Calculated properties

Task: estimate the r2SCAN with spin–orbit coupling result for ScCoZn in P-62m.
Answer: spin contribution to the magnetization 0.07 T

Q: What does r2SCAN with spin–orbit coupling give for Sr6InCr(BO3)6 in No. 148?
A: The spin contribution to the magnetization is 0.09 T.

Q: What does r2SCAN with spin–orbit coupling give for YCo4Ge2 in No. 136?
A: The spin contribution to the magnetization is 0.72 T.

Task: estimate the r2SCAN with spin–orbit coupling result for Cr2VTe4 in No. 12.
Answer: spin contribution to the magnetization 0.60 T

Task: estimate the r2SCAN with spin–orbit coupling result for Ni3Zn in No. 139.
Answer: spin contribution to the magnetization 0.41 T

Task: estimate the r2SCAN with spin–orbit coupling result for NiPtBi in No. 164.
Answer: spin contribution to the magnetization 0.07 T

Q: What does r2SCAN with spin–orbit coupling give for MgFeRh4Ga2 in No. 123?
A: The spin contribution to the magnetization is 0.48 T.

Q: What does r2SCAN with spin–orbit coupling give for NbNi8 in No. 139?
A: The spin contribution to the magnetization is 0.30 T.

Q: What does r2SCAN with spin–orbit coupling give for Fe3Pd4Au in No. 51?
A: The spin contribution to the magnetization is 1.11 T.

Q: What does r2SCAN with spin–orbit coupling give for Mg2Co12P7 in No. 174?
A: The spin contribution to the magnetization is 0.20 T.

Q: What does r2SCAN with spin–orbit coupling give for ThCr2Si2-type KNi2Se2?
A: The spin contribution to the magnetization is 0.27 T.

Task: estimate the r2SCAN with spin–orbit coupling result for Pd9PtAg2 in No. 123.
Answer: spin contribution to the magnetization 0.19 T

Task: estimate the r2SCAN with spin–orbit coupling result for Rb2KCrF6 in No. 225.
Answer: spin contribution to the magnetization 0.20 T

Task: estimate the r2SCAN with spin–orbit coupling result for Ca2NiCoN2 in No. 136.
Answer: spin contribution to the magnetization 0.13 T

Task: estimate the r2SCAN with spin–orbit coupling result for VOF in No. 31.
Answer: spin contribution to the magnetization 0.71 T

Q: What does r2SCAN with spin–orbit coupling give for Mn3CoB4 in No. 6?
A: The spin contribution to the magnetization is 1.20 T.